r2SCAN+rVV10 run on CuIn2Se4 (space group I-4) finished: plasma frequency along the a axis = 2.58 eV, plasma energy along the b direction = 2.58 eV, ħω_p,c = 2.54 eV, intraband plasma frequency maximised over crystal directions = 2.58 eV